First-principles data

Within MACE-MPA-0+D3(BJ) (machine-learned potential), LaSbAs2O8 (space group I-4, no. 82) is found to have a cell volume (Z = 2) of 308.8 Å³.
Within r2SCAN, PbCdSeTe (space group P4/nmm, no. 129) is found to have a conventional cell volume (Z = 2) of 237.1 Å³ and a volume per atom of 29.64 Å³.
Within PET-OMat-S (machine-learned potential), LaGe3 (space group P63/mmc) is found to have a unit-cell volume (8 atoms) of 179.0 Å³.
Co3Fe2V2 (space group R3m, no. 160) was studied in SevenNet-0 (machine-learned potential), where its volume of the conventional unit cell (hexagonal axes, Z = 3) equals 246.2 Å³ and its volume per atom equals 11.72 Å³.